Calculated properties

r2SCAN gives Ga4CuIr2Sr (#166) an E_above_hull of 103 meV/atom, a cohesive energy of the solid of 4.34 eV atom⁻¹, a D(EF) of 0.50 per eV per atom, a bare Sommerfeld coefficient of 9.52 mJ/(mol K²), a crystal density of 9.42 g/cc and a formation enthalpy with spin-orbit coupling of -0.421 eV atom⁻¹.
PBEsol+DMFT predicts that RuSn (P63/mmc) has a γ of 4.528 mJ/(mol K²).
PBEsol+DMFT gives DyRu2Si2 (I4/mmm) a γ of 5.650 mJ/(mol K²).
PBEsol+DMFT predicts that Nb2GaAl3 (R-3m) (on the lattice of Hf2GaAl3) has a γ of 9.576 mJ/(mol K²).
r2SCAN gives MnNi2Si (#119) an E_above_hull of 132 meV/atom, a cohesive energy of the solid of 4.68 eV atom⁻¹, a D(EF) of 0.44 per eV per atom, a bare Sommerfeld coefficient of 4.20 mJ/(mol K²) and a crystal density of 7.35 g/cc.
r2SCAN gives Np2CoCsS4 (#63) an E_above_hull of 52 meV/atom, a cohesive energy of the solid of 4.93 eV atom⁻¹, a D(EF) of 0.20 per eV per atom, a bare Sommerfeld coefficient of 3.76 mJ/(mol K²), a crystal density of 6.50 g/cc and a formation enthalpy with spin-orbit coupling of -1.640 eV atom⁻¹.
r2SCAN predicts that AlGaPt6Ba2 (#166) has an E_above_hull of 76 meV/atom, a cohesive energy of the solid of 5.29 eV atom⁻¹, a D(EF) of 0.18 per eV per atom, a bare Sommerfeld coefficient of 4.2 mJ/(mol K²), a crystal density of 11.71 g/cc and a formation enthalpy with spin-orbit coupling of -0.788 eV atom⁻¹.
r2SCAN predicts that Ti(PO4)F (C2/c) has a phonon entropy Sph(50 K) of 5.6 J/(mol K), a phonon entropy Sph(100 K) of 23.8 J/(mol K), a phonon entropy Sph(200 K) of 69.3 J/(mol K), a phonon entropy Sph(298 K) of 110.6 J/(mol K), a phonon entropy Sph(600 K) of 205.8 J/(mol K) and a phonon entropy Sph(1000 K) of 287.0 J/(mol K).
r2SCAN gives La2O (#123) a constant-volume heat capacity at 50 K of 32.1 J/(mol K), a constant-volume heat capacity at 100 K of 51.9 J/(mol K), a constant-volume heat capacity at 200 K of 66.6 J/(mol K), a constant-volume heat capacity at 298 K of 70.8 J/(mol K), a constant-volume heat capacity at 600 K of 73.8 J/(mol K) and a constant-volume heat capacity at 1000 K of 74.4 J/(mol K).
r2SCAN predicts that Pt2Rh2Mo (#12) has an E_above_hull of 51 meV/atom, a cohesive energy of the solid of 5.80 eV atom⁻¹, a D(EF) of 1.08 per eV per atom, a bare Sommerfeld coefficient of 12.80 mJ/(mol K²), a crystal density of 15.73 g/cc and a formation enthalpy with spin-orbit coupling of -0.222 eV atom⁻¹.
r2SCAN predicts that Mg4IrIn (C2/c) has an E_above_hull of 70 meV/atom, a cohesive energy of the solid of 2.95 eV atom⁻¹, a D(EF) of 0.35 per eV per atom, a bare Sommerfeld coefficient of 4.92 mJ/(mol K²), a crystal density of 5.25 g/cc and a formation enthalpy with spin-orbit coupling of -0.219 eV atom⁻¹.
PBEsol+DMFT gives NbTiO4 (#119) (+2% strain applied along the [001] axis) a γ of 106.02 mJ/(mol K²).
r2SCAN gives Zn3Cu2Pd (#123) an E_above_hull of 16 meV/atom, a cohesive energy of the solid of 2.97 eV atom⁻¹, a D(EF) of 0.29 per eV per atom, a bare Sommerfeld coefficient of 4.08 mJ/(mol K²) and a crystal density of 9.17 g/cc.
r2SCAN predicts that SrMgAu2Ge2 (P-3m1) has an E_above_hull of 39 meV/atom, a cohesive energy of the solid of 3.57 eV atom⁻¹, a D(EF) of 0.35 per eV per atom, a bare Sommerfeld coefficient of 4.92 mJ/(mol K²), a crystal density of 8.51 g/cc and a formation enthalpy with spin-orbit coupling of -0.564 eV atom⁻¹.
PBEsol+DMFT gives CuCoRu2Ta4 (#38) a γ of 37.112 mJ/(mol K²).
r2SCAN+DMFT at 600 K with a fixed double counting predicts that Ni12Al11Si (P-3m1) has a DMFT magnetic-ion character of the band-edge states (lesser of the two edge values, 0 if there is no gap or a broad band defines it) of 0.00 % and an electronic heat capacity coefficient by DMFT of 24 mJ/(mol K²).
PBEsol+DMFT gives alpha-Ti (#194) a γ of 2.672 mJ/(mol K²). When it is measured, the Sommerfeld coefficient is 3.3 mJ/(mol K²) (normal state).
r2SCAN+rVV10 predicts that a-Te19.4O63.9B16.7 (remark: a learned potential made the glass) has a vibrational contribution to the entropy at 300 K of 2.25 k_B per atom and a ZPVE of 90.3 meV/atom.
PBEsol+DMFT predicts that InWTi2 (#123) has a γ of 6.964 mJ/(mol K²).
r2SCAN gives AlIn4La15 (#123) an E_above_hull of 13 meV/atom, a cohesive energy of the solid of 3.96 eV atom⁻¹, a D(EF) of 1.27 per eV per atom, a bare Sommerfeld coefficient of 59.8 mJ/(mol K²) and a crystal density of 6.59 g/cc.
r2SCAN gives Ca3Li4Si2N6 (#12) a constant-volume heat capacity at 50 K of 22 J/(mol K), a constant-volume heat capacity at 100 K of 82 J/(mol K), a constant-volume heat capacity at 200 K of 192 J/(mol K), a constant-volume heat capacity at 298 K of 260 J/(mol K), a constant-volume heat capacity at 600 K of 336 J/(mol K) and a constant-volume heat capacity at 1000 K of 360 J/(mol K).
r2SCAN gives Ru5Mn2 (#15) an E_above_hull of 56 meV/atom, a cohesive energy of the solid of 5.43 eV atom⁻¹, a D(EF) of 0.71 per eV per atom, a bare Sommerfeld coefficient of 11.76 mJ/(mol K²) and a crystal density of 10.87 g/cc.
r2SCAN gives ZnCuRu2Sc4 (#166) an E_above_hull of 31 meV/atom, a cohesive energy of the solid of 4.75 eV atom⁻¹, a D(EF) of 0.58 per eV per atom, a bare Sommerfeld coefficient of 10.88 mJ/(mol K²) and a crystal density of 6.29 g/cc.
r2SCAN predicts that Pt2W (#71) has a phonon entropy Sph(50 K) of 10.8 J/(mol K), a phonon entropy Sph(100 K) of 39.9 J/(mol K), a phonon entropy Sph(200 K) of 83.7 J/(mol K), a phonon entropy Sph(298 K) of 111.9 J/(mol K), a phonon entropy Sph(600 K) of 163.2 J/(mol K) and a phonon entropy Sph(1000 K) of 201.3 J/(mol K).
r2SCAN gives AlNi4 (#74) an E_above_hull of 83 meV/atom, a cohesive energy of the solid of 4.70 eV atom⁻¹, a D(EF) of 0.62 per eV per atom, a bare Sommerfeld coefficient of 7.30 mJ/(mol K²) and a crystal density of 7.89 g/cc.
r2SCAN+U+rVV10 gives MnAg2Cs3Cl8 (#164) an E_above_hull of 85 meV/atom, a D(EF) of 0.16 per eV per atom, a bare Sommerfeld coefficient of 5.2 mJ/(mol K²) and a crystal density of 3.71 g/cc.
r2SCAN gives Ni2Ga2Ge (P-3m1) an E_above_hull of 51 meV/atom, a cohesive energy of the solid of 4.08 eV atom⁻¹, a D(EF) of 0.27 per eV per atom, a bare Sommerfeld coefficient of 3.15 mJ/(mol K²) and a crystal density of 7.99 g/cc.
r2SCAN gives Sc8SiAs3Te4 (#166) an E_above_hull of 26 meV/atom, a cohesive energy of the solid of 4.83 eV atom⁻¹, a D(EF) of 0.42 per eV per atom, a bare Sommerfeld coefficient of 15.7 mJ/(mol K²), a crystal density of 5.08 g/cc and a formation enthalpy with spin-orbit coupling of -1.410 eV atom⁻¹.
r2SCAN predicts that SnPt2CaSb (#11) has an E_above_hull of 79 meV/atom, a cohesive energy of the solid of 4.67 eV atom⁻¹, a D(EF) of 0.39 per eV per atom, a bare Sommerfeld coefficient of 4.55 mJ/(mol K²), a crystal density of 9.96 g/cc and a formation enthalpy with spin-orbit coupling of -0.788 eV atom⁻¹.
r2SCAN, quasi-harmonic to first order, at constant pressure, with the electrons' part, if any gives Al2NiMn (#139) a heat capacity at constant pressure at 300 K (r2SCAN) of 93.2 J/(mol K).
PBEsol+DMFT predicts that CdNb2Cl6 (#12) has a γ of 15.471 mJ/(mol K²).
r2SCAN+U predicts that MnTaO4 (P-1) has a constant-volume heat capacity at 50 K of 13.2 J/(mol K), a constant-volume heat capacity at 100 K of 40.8 J/(mol K), a constant-volume heat capacity at 200 K of 86.4 J/(mol K), a constant-volume heat capacity at 298 K of 111.0 J/(mol K), a constant-volume heat capacity at 600 K of 137.4 J/(mol K) and a constant-volume heat capacity at 1000 K of 145.2 J/(mol K).